{"compound": "tetragonal Sr₂Pt₄ZnSb₃", "space_group": "P4̄m2", "method": "r²SCAN", "density of states at the Fermi level [per eV per atom]": 0.38}
{"compound": "FeB-type NdPt", "method": "r²SCAN", "density of states at the Fermi level [per eV per atom]": 0.53}
{"compound": "tetragonal BaAu₄Bi₄", "space_group": "P4₂/nmc", "method": "r2SCAN+rVV10", "density of states at the Fermi level [per eV per atom]": 0.46}
{"compound": "rhombohedral Sr₂Al₂Br", "space_group": "R3̄m", "method": "r2SCAN+rVV10", "density of states at the Fermi level [per eV per atom]": 0.34}
{"compound": "CuIn4SbS8", "space_group": "R3m", "method": "r²SCAN", "density of states at the Fermi level [per eV per atom]": 0.018}
{"compound": "cubic Sr₆Sn₂ON", "space_group": "Fm3̄m", "method": "r2SCAN+rVV10", "density of states at the Fermi level [per eV per atom]": 0.50}
{"compound": "half-Heusler NiZnSb", "method": "r²SCAN", "density of states at the Fermi level [per eV per atom]": 0.36}
{"compound": "monoclinic Ni₂Pd₈Cu", "space_group": "C2/m", "method": "r²SCAN", "density of states at the Fermi level [per eV per atom]": 0.72}